Calculated properties

Within r²SCAN+U, triclinic Bi2FePd3O8 in P-1 is found to have a vibrational entropy (50 K) of 29 J/(mol K), a vibrational entropy (100 K) of 90 J/(mol K), a vibrational entropy (200 K) of 209 J/(mol K), a vibrational entropy (298 K) of 311 J/(mol K), a vibrational entropy (600 K) of 525 J/(mol K) and a vibrational entropy (1000 K) of 696 J/(mol K).
Within PBEsol+DMFT, the (001) facet of tetragonal Ir2NiO6 in P42/mnm (9.2 Å thick layer) is found to have an electronic heat capacity coefficient γ of 40.635 mJ/(mol K²).
tetragonal Cu2MnGeS4 in I-42m was studied in r2SCAN meta-GGA, where its vibrational entropy (50 K) equals 28.0 J/(mol K), its vibrational entropy (100 K) equals 80.8 J/(mol K), its vibrational entropy (200 K) equals 174.4 J/(mol K), its vibrational entropy (298 K) equals 243.2 J/(mol K), its vibrational entropy (600 K) equals 375.2 J/(mol K) and its vibrational entropy (1000 K) equals 475.2 J/(mol K).
Within PBEsol+DMFT, the (110) facet of cubic RuCo2Al in Fm-3m (4.1 Å thick layer) is found to have an electronic heat capacity coefficient γ of 60.00 mJ/(mol K²).
glassy Ca0.7Zr0.2Mg0.1 was studied in r2SCAN meta-GGA (remark: a learned potential made the glass; the alloy has partly unmixed), where its states at Fermi level equals 1.1 per eV per atom and its bare Sommerfeld coefficient equals 3.2 ×10⁻⁴ k_B/K per atom.
Within r2SCAN meta-GGA, cubic CaMgIn2 in Fm-3m is found to have an isochoric heat capacity (50 K) of 45.2 J/(mol K), an isochoric heat capacity (100 K) of 76.0 J/(mol K), an isochoric heat capacity (200 K) of 92.4 J/(mol K), an isochoric heat capacity (298 K) of 96.4 J/(mol K), an isochoric heat capacity (600 K) of 98.8 J/(mol K) and an isochoric heat capacity (1000 K) of 99.6 J/(mol K).
Within r2SCAN meta-GGA, tetragonal NbVPd14 in P4/mmm is found to have an energy above hull of 31 meV/atom, a cohesive energy of 4.51 eV/atom, a states at Fermi level of 0.92 per eV per atom, an unenhanced Sommerfeld coefficient of 34.7 mJ/(mol K²) and a density of 11.36 g/cm³.
Within PBEsol+DMFT, hexagonal CoNiAg2 in P-6m2 is found to have an electronic heat capacity coefficient γ of 102.24 mJ/(mol K²).
Within PBEsol+DMFT, VAu in P4/mmm is found to have an electronic heat capacity coefficient γ of 11.416 mJ/(mol K²).
BaAg5Al7 in Imm2 was studied in r2SCAN meta-GGA, where its energy above hull equals 28 meV/atom, its cohesive energy equals 3.32 eV/atom, its states at Fermi level equals 0.24 per eV per atom, its unenhanced Sommerfeld coefficient equals 7.5 mJ/(mol K²) and its density equals 5.92 g/cm³.
Within r2SCAN meta-GGA, Ti3VIn2 in P-3m1 is found to have an energy above hull of 48 meV/atom, a cohesive energy of 4.09 eV/atom, a states at Fermi level of 0.68 per eV per atom, an unenhanced Sommerfeld coefficient of 9.66 mJ/(mol K²) and a density of 6.53 g/cm³.
Within PBEsol+DMFT, the (010) facet of monoclinic La2NiAgZn in P21/m (6.7 Å thick layer) is found to have an electronic heat capacity coefficient γ of 9.660 mJ/(mol K²).
Within r2SCAN meta-GGA, orthorhombic Pd5ZnIn2 in Pbam is found to have an energy above hull of 0.0 meV/atom, a cohesive energy of 3.92 eV/atom, a states at Fermi level of 0.22 per eV per atom, an unenhanced Sommerfeld coefficient of 4.24 mJ/(mol K²) and a density of 10.84 g/cm³.
Bi2O3-Ta2O5-TeO2 glass (27 mol% Bi2O3 and 8.1 mol% Ta2O5, balance TeO2) was studied in r²SCAN+rVV10 (remark: a learned potential made the glass), where its vibrational entropy at 300 K equals 3.13 k_B per atom and its zero-point energy equals 57.9 meV/atom.
Within r²SCAN+rVV10, harmonic, at constant volume, tetragonal Nd5AlTe4 in I4/m is found to have a harmonic heat capacity at 298 K by r2SCAN of 242 J/(mol K).
Within PBEsol+DMFT, tetragonal Ti2NiZn5 in I4/mmm is found to have an electronic heat capacity coefficient γ of 19.464 mJ/(mol K²).
orthorhombic Sc2CoNi2 in Immm was studied in r2SCAN meta-GGA, where its energy above hull equals 85 meV/atom, its cohesive energy equals 4.76 eV/atom, its states at Fermi level equals 0.61 per eV per atom, its unenhanced Sommerfeld coefficient equals 7.25 mJ/(mol K²) and its density equals 5.80 g/cm³.
amorphous Al61Nb39 oxide was studied in r²SCAN+rVV10 (remark: a learned potential made the glass), where its vibrational entropy at 300 K equals 1.88 k_B per atom and its zero-point energy equals 82.8 meV/atom.
pyrite-type MgSe2 was studied in DFT (PBEsol), where its lowest optical phonon at the zone centre (negative if imaginary) equals 70.68 cm⁻¹, its mean linear thermal expansion coefficient at 300 K equals 12.15 10⁻⁶/K, its mean Grüneisen parameter at 300 K equals 1.135, its heat capacity at constant pressure at 300 K equals 71.01 J/(mol K) and its entropy at 298.15 K equals 102.09 J/(mol K).
Within r2SCAN meta-GGA, tetragonal ZrPd5Al in P4/mmm is found to have an energy above hull of 38 meV/atom, a cohesive energy of 5.06 eV/atom, a states at Fermi level of 0.16 per eV per atom, an unenhanced Sommerfeld coefficient of 2.73 mJ/(mol K²) and a density of 9.63 g/cm³.
Within r2SCAN meta-GGA, orthorhombic Mn3Pd5 in Cmmm is found to have a vibrational entropy (50 K) of 24.8 J/(mol K), a vibrational entropy (100 K) of 92.8 J/(mol K), a vibrational entropy (200 K) of 204.8 J/(mol K), a vibrational entropy (298 K) of 279.2 J/(mol K), a vibrational entropy (600 K) of 414.4 J/(mol K) and a vibrational entropy (1000 K) of 516.0 J/(mol K).
Within r2SCAN meta-GGA, Co2Ta9S6 in P-62m is found to have an energy above hull of 0.0 meV/atom, a cohesive energy of 6.64 eV/atom, a states at Fermi level of 0.39 per eV per atom, an unenhanced Sommerfeld coefficient of 15.8 mJ/(mol K²), a density of 10.63 g/cm³ and a formation energy with spin-orbit coupling of -0.828 eV/atom.
Within r2SCAN meta-GGA, hexagonal YAgGa in P-62m is found to have an energy above hull of 32 meV/atom, a cohesive energy of 3.82 eV/atom, a states at Fermi level of 0.57 per eV per atom, an unenhanced Sommerfeld coefficient of 4.05 mJ/(mol K²) and a density of 7.07 g/cm³.
Within r2SCAN meta-GGA, monoclinic CuZnGaSe3 in Cm is found to have a vibrational entropy (50 K) of 29.4 J/(mol K), a vibrational entropy (100 K) of 81.0 J/(mol K), a vibrational entropy (200 K) of 163.2 J/(mol K), a vibrational entropy (298 K) of 217.8 J/(mol K), a vibrational entropy (600 K) of 319.8 J/(mol K) and a vibrational entropy (1000 K) of 395.4 J/(mol K).
Within r2SCAN meta-GGA, LaRh6In5 in Cmmm is found to have an energy above hull of 40 meV/atom, a cohesive energy of 4.60 eV/atom, a states at Fermi level of 0.33 per eV per atom, an unenhanced Sommerfeld coefficient of 9.2 mJ/(mol K²) and a density of 10.54 g/cm³.
rhombohedral Ca4ScTa3N8 in R-3m was studied in r2SCAN meta-GGA, where its energy above hull equals 19 meV/atom, its cohesive energy equals 6.22 eV/atom, its states at Fermi level equals 0.19 per eV per atom, its unenhanced Sommerfeld coefficient equals 7.0 mJ/(mol K²), its density equals 7.32 g/cm³ and its formation energy with spin-orbit coupling equals -1.554 eV/atom.
Within PBEsol+DMFT, trigonal Ti3Se5S in P31m is found to have an electronic heat capacity coefficient γ of 4.743 mJ/(mol K²).
tetragonal NiIrSb in P4/nmm was studied in r2SCAN meta-GGA, where its energy above hull equals 258 meV/atom, its cohesive energy equals 4.74 eV/atom, its states at Fermi level equals 0.12 per eV per atom, its unenhanced Sommerfeld coefficient equals 0.87 mJ/(mol K²), its density equals 13.35 g/cm³ and its formation energy with spin-orbit coupling equals 0.060 eV/atom.
Within r2SCAN meta-GGA, monoclinic Ag5Ga4Sn in C2/m is found to have an energy above hull of 97 meV/atom, a cohesive energy of 2.81 eV/atom, a states at Fermi level of 0.32 per eV per atom, an unenhanced Sommerfeld coefficient of 7.5 mJ/(mol K²), a density of 8.53 g/cm³ and a formation energy with spin-orbit coupling of 0.088 eV/atom.
trigonal Sr2Bi2Se5 in P-3m1 was studied in r²SCAN+rVV10, where its isochoric heat capacity (50 K) equals 108.0 J/(mol K), its isochoric heat capacity (100 K) equals 180.0 J/(mol K), its isochoric heat capacity (200 K) equals 211.5 J/(mol K), its isochoric heat capacity (298 K) equals 218.7 J/(mol K), its isochoric heat capacity (600 K) equals 223.2 J/(mol K) and its isochoric heat capacity (1000 K) equals 224.1 J/(mol K).
Within r2SCAN meta-GGA, tetragonal W2Ru5SiB2 in P4/mbm is found to have an energy above hull of 0.0 meV/atom, a cohesive energy of 6.85 eV/atom, a states at Fermi level of 0.37 per eV per atom, an unenhanced Sommerfeld coefficient of 8.7 mJ/(mol K²), a density of 12.64 g/cm³ and a formation energy with spin-orbit coupling of -0.391 eV/atom.
Within PET-MAD, harmonic, at constant volume, on a structure that the potential relaxed and DFT didn't, monoclinic Ba3O2(O2) in C2/m is found to have a harmonic heat capacity at 298 K by a learned potential of 156.8 J/(mol K).